First-principles data

matlockite-type bismuth oxyiodide by DFT (PBE) => highest Γ-point phonon frequency including LO-TO splitting 464 cm^-1
CsMn3O6 (C2/m) by r²SCAN+U => shortest Mn–O distance 1.90 Å, shortest Cs–O distance 3.08 Å
CaLaC (C2/m) by DFT (r2SCAN) (remark: metallic, and in good metals electrons carry most of the heat) => θ_D 181 K, minimum lattice contribution to the thermal conductivity 0.38 W/m·K
ZrBr4 (zirconium tetrabromide) (P2/c) by r²SCAN+rVV10 => calculated E_gap 3.08 eV
BiGaO2 (I-4m2) by DFT (r2SCAN) => cell volume per atom 16.8 Å³ per atom
WMoCr (P3m1) by DFT (r2SCAN) => Im ε_inter at ħω = 3 eV 26, Im ε_inter at ħω = 5 eV 20
C15H14N2O5W (P2_1) by r²SCAN+rVV10 => electric field gradient V_zz at W 18.8 ×10²¹ V/m², W quadrupolar asymmetry parameter η_Q 0.10
BaSrNiWO6 (F-43m), (111) surface plane by DFT (r2SCAN) (remark: may be polar) => specific surface energy 1.59 J/m^2